Computed values

monoclinic I$_{3}$Li$_{4}$S$_{2}$Sb (P2$_{1}$)
functional: r²SCAN+D4
unit-cell volume: 507.2 Å³
number of atoms in the cell: 20

cubic Li$_{2}$MgSi (F-43m)
functional: r2SCAN
unit cell volume: 257.3 Å³
number of atoms in the cell: 16

orthorhombic CuIInP (I2$_{1}$2$_{1}$2$_{1}$)
functional: PBE
unit cell volume: 449.7 Å³
number of atoms in the cell: 16
volume per atom: 28.11 Å³

hexagonal Co$_{6}$MgSi$_{6}$ (P6/mmm)
functional: SevenNet-l3i5 (machine-learned potential)
conventional cell volume: 155.7 Å³
number of formula units Z: 1

orthorhombic AuPd$_{2}$Ra$_{2}$ (Cmce)
functional: r2SCAN
unit-cell volume: 561.2 Å³
number of formula units Z: 4
volume per atom: 28.06 Å³

tetragonal AlPt$_{4}$Sr$_{2}$Zn$_{3}$ (P-4m2)
functional: r2SCAN
unit cell volume: 194.2 Å³
number of formula units Z: 1

tetragonal BLiSe$_{2}$ (I-42d)
functional: SOGGA11
cell volume: 265.8 Å³
number of formula units Z: 4

monoclinic O$_{8}$RuTiW$_{2}$ (P2/m)
functional: PBE
cell volume (12 atoms): 133.3 Å³

cubic Cl$_{6}$Cs$_{2}$GeSn (Fm-3m)
functional: HSE06
volume of the conventional unit cell: 1297 Å³
number of formula units Z: 4
volume per atom: 32.42 Å³

KCrSe2 (R-3m)
functional: PBE
unit cell volume (hexagonal axes): 286.6 Å³
number of formula units Z: 3

tetragonal InSi$_{2}$Zr (P4/mmm)
functional: HSE06
cell volume: 72.52 Å³
number of atoms in the cell: 4

trigonal CaP$_{2}$Sn$_{2}$ (P-3m1)
functional: r2SCAN
volume of the unit cell: 131.8 Å³
number of atoms in the cell: 5

tetragonal Mn$_{2}$RhTe$_{2}$ (P-4m2)
functional: r2SCAN
unit cell volume: 108.9 Å³
number of atoms in the cell: 5

monoclinic Cu$_{3}$F$_{12}$K$_{2}$Zr (C2)
functional: r²SCAN+U
unit cell volume (Z = 2): 594.7 Å³

orthorhombic HfTa$_{3}$Zr$_{4}$ (Cmmm)
functional: r2SCAN
volume of the unit cell (16 atoms): 335.1 Å³

orthorhombic CdSe$_{2}$SnTe$_{2}$Zn$_{2}$ (Cmm2)
functional: r2SCAN
cell volume V (16 atoms): 476.0 Å³

orthorhombic Al$_{2}$In$_{2}$SbTe$_{3}$ (Imm2)
functional: PET-OMat-S (machine-learned potential)
conventional cell volume (Z = 2): 445.0 Å³

antifluorite Li$_{2}$S (Fm-3m)
functional: PET-OMat-S+D3(BJ) (machine-learned potential)
unit cell volume: 171.9 Å³
number of atoms in the cell: 12
volume per atom: 14.32 Å³

orthorhombic Ba$_{2}$Ge$_{6}$PdPt (Amm2)
functional: MACE-MPA-0 (machine-learned potential)
conventional cell volume (20 atoms): 447.4 Å³

orthorhombic InO$_{14}$P$_{4}$Sb (Pna2$_{1}$)
functional: r²SCAN+rVV10
volume of the conventional unit cell: 1008 Å³
number of formula units Z: 4

La2Rh3PdSn4 (P-4m2)
functional: r2SCAN
volume of the unit cell: 221.1 Å³
number of formula units Z: 1

α-Ti
functional: RPBE
conventional cell volume (2 atoms): 35.79 Å³

tetragonal InRh$_{2}$V (I4/mmm)
functional: r2SCAN
conventional cell volume: 120.8 Å³
number of formula units Z: 2

monoclinic GaSb$_{3}$Se$_{4}$Te$_{2}$ (Cm)
functional: PET-MAD-S 1.6+D3(BJ) (machine-learned potential)
unit cell volume: 546.3 Å³
number of formula units Z: 2
volume per atom: 27.32 Å³